monoclinic MnNb2Se6 (C2/m) | rVV10 (remark: not the ground state) | total magnetic moment per formula unit 2.91 Bohr magnetons
hexagonal Cs2S (P6_3/mmc) | r²SCAN+rVV10 | magnetic moment 0.00 μB per formula unit
rhombohedral Mn3GeO6 (R3) | r²SCAN+U | total spin moment 3.0 μB per formula unit
tetragonal Hf3Ru2Au4 (I4/mmm) | r²SCAN | magnetic moment per formula unit 0.4 μB
C4H4BBr (P21212) | r²SCAN+D4 | total magnetic moment per formula unit 0.00 μB
orthorhombic CaNb2O4 (Pbcm) | HSE06 | total magnetic moment 0.00 μB/formula unit
tetragonal Rb2VF5 (P4/mmm) | r²SCAN+U | total spin moment 0.00 μB per formula unit
monoclinic BeAl2Ta2O9 (Cc) | r²SCAN | magnetic moment 0.00 μB/formula unit